Simulation summary

monoclinic lithium oxide Li2O2 (C2/m), mobile electrons
functional: r²SCAN + SOC
Seebeck coefficient S at T = 900 K and doping concentration 1e+18 cm⁻³: -711 μV/K
Seebeck coefficient S at T = 900 K and doping concentration 1e+19 cm⁻³: -513 μV/K
Seebeck coefficient S at T = 900 K and doping concentration 1e+20 cm⁻³: -316 μV/K
Seebeck coefficient S at T = 900 K and doping concentration 1e+21 cm⁻³: -136 μV/K

triclinic C5H8LiNO4 (P1), hole transport
functional: HSE06 + SOC
Seebeck coefficient S at T = 900 K and doping concentration 1e+18 cm⁻³: 794 μV/K
Seebeck coefficient S at T = 900 K and doping concentration 1e+19 cm⁻³: 596 μV/K
Seebeck coefficient S at T = 900 K and doping concentration 1e+20 cm⁻³: 397 μV/K
Seebeck coefficient S at T = 900 K and doping concentration 1e+21 cm⁻³: 196 μV/K

cubic Na3PSe4 (I-43m), holes
functional: r²SCAN + SOC
Seebeck coefficient S at T = 900 K and doping concentration 1e+18 cm⁻³: 706 μV/K
Seebeck coefficient S at T = 900 K and doping concentration 1e+19 cm⁻³: 508 μV/K
Seebeck coefficient S at T = 900 K and doping concentration 1e+20 cm⁻³: 314 μV/K
Seebeck coefficient S at T = 900 K and doping concentration 1e+21 cm⁻³: 145 μV/K

orthorhombic sodium platinum sulfide Na2PtS2 (Cmc21), mobile electrons
functional: r²SCAN + SOC
Seebeck coefficient S at T = 900 K and doping concentration 1e+18 cm⁻³: -732 μV/K
Seebeck coefficient S at T = 900 K and doping concentration 1e+19 cm⁻³: -541 μV/K
Seebeck coefficient S at T = 900 K and doping concentration 1e+20 cm⁻³: -344 μV/K
Seebeck coefficient S at T = 900 K and doping concentration 1e+21 cm⁻³: -163 μV/K

tetragonal strontium tin oxide Sr3Sn2O7 (I4/mmm), hole transport
functional: HSE06 + SOC
Seebeck coefficient S at T = 900 K and doping concentration 1e+18 cm⁻³: 808 μV/K
Seebeck coefficient S at T = 900 K and doping concentration 1e+19 cm⁻³: 610 μV/K
Seebeck coefficient S at T = 900 K and doping concentration 1e+20 cm⁻³: 413 μV/K
Seebeck coefficient S at T = 900 K and doping concentration 1e+21 cm⁻³: 228 μV/K

monoclinic Li3BN2 (P21/c), mobile electrons
functional: HSE06 + SOC
Seebeck coefficient S at T = 900 K and doping concentration 1e+18 cm⁻³: -667 μV/K
Seebeck coefficient S at T = 900 K and doping concentration 1e+19 cm⁻³: -469 μV/K
Seebeck coefficient S at T = 900 K and doping concentration 1e+20 cm⁻³: -274 μV/K
Seebeck coefficient S at T = 900 K and doping concentration 1e+21 cm⁻³: -108 μV/K

orthorhombic cesium silver niobium sulfide Cs2AgNbS4 (Fddd), hole transport
functional: HSE06 + SOC
Seebeck coefficient S at T = 900 K and doping concentration 1e+18 cm⁻³: 785 μV/K
Seebeck coefficient S at T = 900 K and doping concentration 1e+19 cm⁻³: 587 μV/K
Seebeck coefficient S at T = 900 K and doping concentration 1e+20 cm⁻³: 389 μV/K
Seebeck coefficient S at T = 900 K and doping concentration 1e+21 cm⁻³: 192 μV/K

orthorhombic Lu3BC3 (Cmcm), mobile electrons
functional: r²SCAN + SOC
remark: The undoped crystal's own electrons and holes change the coefficient by 10 μV/K or more up to 10²¹ per cm³ at 300 K, up to 10²¹ at 600 K and up to 10²¹ at 900 K, and the second set's often at heavier doping and lower temperature too. Those values hang on the overlap, and on giving electrons and holes the same relaxation time. r2SCAN can close a real gap
Seebeck coefficient S at T = 900 K and doping concentration 1e+18 cm⁻³: -7 μV/K
Seebeck coefficient S at T = 900 K and doping concentration 1e+19 cm⁻³: -7 μV/K

triclinic strontium hafnium titanium oxide Sr4Hf3TiO12 (P-1), hole transport
functional: r²SCAN + SOC
Seebeck coefficient S at T = 900 K and doping concentration 1e+18 cm⁻³: 874 μV/K
Seebeck coefficient S at T = 900 K and doping concentration 1e+19 cm⁻³: 675 μV/K
Seebeck coefficient S at T = 900 K and doping concentration 1e+20 cm⁻³: 477 μV/K
Seebeck coefficient S at T = 900 K and doping concentration 1e+21 cm⁻³: 281 μV/K

orthorhombic K2P2S6 (Immm), mobile electrons
functional: HSE06 + SOC
Seebeck coefficient S at T = 900 K and doping concentration 1e+18 cm⁻³: -686 μV/K
Seebeck coefficient S at T = 900 K and doping concentration 1e+19 cm⁻³: -488 μV/K
Seebeck coefficient S at T = 900 K and doping concentration 1e+20 cm⁻³: -291 μV/K
Seebeck coefficient S at T = 900 K and doping concentration 1e+21 cm⁻³: -104 μV/K

rhombohedral Al3O3(PO4) (R3m), hole transport
functional: r²SCAN + SOC
Seebeck coefficient S at T = 900 K and doping concentration 1e+18 cm⁻³: 860 μV/K
Seebeck coefficient S at T = 900 K and doping concentration 1e+19 cm⁻³: 662 μV/K
Seebeck coefficient S at T = 900 K and doping concentration 1e+20 cm⁻³: 464 μV/K
Seebeck coefficient S at T = 900 K and doping concentration 1e+21 cm⁻³: 267 μV/K

cubic HfOSe (P213), hole transport
functional: r²SCAN + SOC
Seebeck coefficient S at T = 900 K and doping concentration 1e+18 cm⁻³: 674 μV/K
Seebeck coefficient S at T = 900 K and doping concentration 1e+19 cm⁻³: 476 μV/K
Seebeck coefficient S at T = 900 K and doping concentration 1e+20 cm⁻³: 282 μV/K
Seebeck coefficient S at T = 900 K and doping concentration 1e+21 cm⁻³: 117 μV/K

Ba5Ti2N6 (P-1), electrons
functional: r²SCAN + SOC
Seebeck coefficient S at T = 900 K and doping concentration 1e+18 cm⁻³: -650 μV/K
Seebeck coefficient S at T = 900 K and doping concentration 1e+19 cm⁻³: -452 μV/K
Seebeck coefficient S at T = 900 K and doping concentration 1e+20 cm⁻³: -258 μV/K
Seebeck coefficient S at T = 900 K and doping concentration 1e+21 cm⁻³: -94 μV/K

monoclinic yttrium zinc fluoride YZnF5 (C2/c), hole transport
functional: HSE06 + SOC
Seebeck coefficient S at T = 900 K and doping concentration 1e+18 cm⁻³: 761 μV/K
Seebeck coefficient S at T = 900 K and doping concentration 1e+19 cm⁻³: 563 μV/K
Seebeck coefficient S at T = 900 K and doping concentration 1e+20 cm⁻³: 364 μV/K
Seebeck coefficient S at T = 900 K and doping concentration 1e+21 cm⁻³: 164 μV/K

hexagonal Ca-Cd-Pb compound CaCdPb (P-62m), mobile electrons
functional: r²SCAN + SOC
remark: The undoped crystal's own electrons and holes change the coefficient by 10 μV/K or more up to 10²¹ per cm³ at 300 K, up to 10²¹ at 600 K and up to 10²¹ at 900 K, and the second set's often at heavier doping and lower temperature too. Those values hang on the overlap, and on giving electrons and holes the same relaxation time. r2SCAN can close a real gap. HSE06 gives these bands no gap
Seebeck coefficient S at T = 900 K and doping concentration 1e+18 cm⁻³: -59 μV/K
Seebeck coefficient S at T = 900 K and doping concentration 1e+19 cm⁻³: -59 μV/K
Seebeck coefficient S at T = 900 K and doping concentration 1e+20 cm⁻³: -58 μV/K
Seebeck coefficient S at T = 900 K and doping concentration 1e+21 cm⁻³: -39 μV/K

monoclinic SrCF (C2/m), mobile electrons
functional: HSE06 + SOC
Seebeck coefficient S at T = 900 K and doping concentration 1e+18 cm⁻³: -713 μV/K
Seebeck coefficient S at T = 900 K and doping concentration 1e+19 cm⁻³: -515 μV/K
Seebeck coefficient S at T = 900 K and doping concentration 1e+20 cm⁻³: -319 μV/K
Seebeck coefficient S at T = 900 K and doping concentration 1e+21 cm⁻³: -144 μV/K